Calculated properties

PET-OMAD-S (machine-learned potential) run on SiC2N4 [Pn-3m] finished: conventional cell volume (14 atoms) = 297.0 Å³
DFT-PBEsol run on monoclinic AuAg [Pm] finished: conventional cell volume (6 atoms) = 100.6 Å³
HSEsol+SOC run on tetragonal Ta₂Pd [P4/nmm] finished: conventional cell volume = 99.11 Å³, number of atoms in the cell = 6, volume per atom = 16.52 Å³
DFT-r2SCAN run on monoclinic CuGaO [C2/m] finished: conventional cell volume (156 atoms) = 1786 Å³
DFT-r2SCAN run on orthorhombic ZrSi₃C₂Ge₂ [Cmm2] finished: conventional cell volume (16 atoms) = 259.2 Å³, volume per atom = 16.20 Å³
EAM (force field) run on rhombohedral PtAgCu₃ [R3m] finished: conventional cell volume (hexagonal axes) = 202.6 Å³, number of formula units Z = 3
vdW-DF run on SnC3 [Imm2] finished: conventional cell volume (Z = 4) = 184.3 Å³
DFT-r2SCAN run on monoclinic Zr₂Ta₂C₃ [C2/m] finished: conventional cell volume (14 atoms) = 191.1 Å³
r²SCAN+rVV10 run on VCl4 [P-43m] finished: conventional cell volume = 141.1 Å³, number of atoms in the cell = 5
DFT-r2SCAN run on Ta2NiAu [P4mm] finished: conventional cell volume = 63.60 Å³, number of atoms in the cell = 4
r²SCAN+rVV10 run on rhombohedral Sc₂BCl [R-3m] finished: conventional cell volume (hexagonal axes) = 208.1 Å³, number of formula units Z = 3, volume per atom = 17.34 Å³
DFT-r2SCAN run on hexagonal Ta₃RhFe₂Al₃ [P-62m] finished: conventional cell volume = 131.1 Å³, number of formula units Z = 1, volume per atom = 14.56 Å³
DFT-PBEsol run on tetragonal NaAuS₂ [I4₁/amd] finished: conventional cell volume = 306.2 Å³, number of formula units Z = 4, volume per atom = 19.14 Å³
DFT-r2SCAN run on tetragonal Li₂BaSiS₄ [I-42m] finished: conventional cell volume = 352.1 Å³, number of formula units Z = 2
DFT-PBEsol run on monoclinic IrCoSi₂ [P2₁] finished: conventional cell volume = 96.28 Å³, number of formula units Z = 2
PET-OMat-S (machine-learned potential) run on cubic ScGe₂TaS₆ [Fm-3m] finished: conventional cell volume (40 atoms) = 915.5 Å³